First-principles data

crystal	symmetry	theory	energy separation of the spin-split valence bands [meV]	α (VB spin splitting) [eV Å]	SOC-induced conduction-band spin splitting [meV]	spin-splitting coefficient αCB [eV Å]
C14H15NO	P-1	r²SCAN + SOC	0.00	0.00	0.00	0.00